DFT results

| Crystal | Symmetry | Method | Remark | Result |
|---|---|---|---|---|
| Cs2Rb2MgCd3P4 | Fmm2 | GGA-PBEsol | - | unit cell volume 1327 Å³; number of formula units Z 4 |
| Ca4Au4AsP3 | Fmm2 | HSE | - | unit cell volume (48 atoms) 1035 Å³; volume per atom 21.56 Å³ |
| ZrHf2NbN4 | Cmmm | GGA-PBEsol | - | unit cell volume 180.0 Å³; number of formula units Z 2; volume per atom 11.25 Å³ |
| Zr6ON2 | P-31m | r²SCAN | - | unit cell volume 143.8 Å³; number of atoms in the cell 9 |
| Ti4FePd3 | P4/mmm | GGA-PBEsol | - | unit cell volume (8 atoms) 115.0 Å³ |
| IrSb2 | P21/c | r2SCAN+rVV10 | - | unit cell volume 265.4 Å³; number of atoms in the cell 12 |
| AlIr2O6 | Pbcn | r²SCAN | - | unit cell volume 357.5 Å³; number of atoms in the cell 36 |
| La2Pd2In | P4/mbm | MS-B86bl | - | unit cell volume (10 atoms) 246.7 Å³ |
| chalcopyrite BeSiN2 | - | r2SCAN+rVV10 | - | unit cell volume 132.6 Å³; number of formula units Z 4 |
| MnTe | P63/mmc | GGA-PBE | doubtful: it relaxed to a cell whose proportions differ from the given one's by over 8% | unit cell volume (4 atoms) 91.37 Å³ |
| ordered Sn0.125Ge0.75Si0.125 | R3m | PET-OMAD-S (machine-learned potential) | - | unit cell volume (hexagonal axes) 572.4 Å³; number of atoms in the cell 24 |
| SrRu2Ge2 | Fddd | r²SCAN | - | unit cell volume 820.3 Å³; number of atoms in the cell 40 |
| ZrFeCo4 | F-43m | GGA-PBEsol | - | unit cell volume 292.8 Å³; number of atoms in the cell 24 |
| YFe2Si2 | I4/mmm | r2SCAN+rVV10 | - | unit cell volume (10 atoms) 146.4 Å³ |
| LiMnSb | P4/nmm | r2SCAN+rVV10 | - | unit cell volume 123.4 Å³; number of formula units Z 2 |
| Au10Ga2Bi | P-1 | r²SCAN | - | unit cell volume 249.7 Å³; number of atoms in the cell 13; volume per atom 19.21 Å³ |
| Eu3Cu2Se4 | P-3m1 | r²SCAN | - | unit cell volume (Z = 1) 218.6 Å³ |
| CrF3 | Fd-3m | r2SCAN+U | - | unit cell volume 1053 Å³; number of atoms in the cell 64 |
| Fe4Pt3Co | C2/m | PET-OMat-S (machine-learned potential) | - | unit cell volume (16 atoms) 213.3 Å³; volume per atom 13.33 Å³ |
| KCr2SbO6 | P6322 | r²SCAN | - | unit cell volume (20 atoms) 303.0 Å³ |
| CaRhAs2 | Pnma | r²SCAN | - | unit cell volume (Z = 4) 324.3 Å³; volume per atom 20.27 Å³ |
| Y2SeS2 | Pnma | vdW-DF-cx | - | unit cell volume (20 atoms) 439.0 Å³; volume per atom 21.95 Å³ |
| Na4CdSi2Se6 | C2 | r²SCAN | - | unit cell volume (26 atoms) 626.3 Å³ |
| ordered ZrCo2Mg0.5Zn0.5 | Amm2 | PET-OMat-S (machine-learned potential) | - | unit cell volume 228.1 Å³; number of atoms in the cell 16; volume per atom 14.26 Å³ |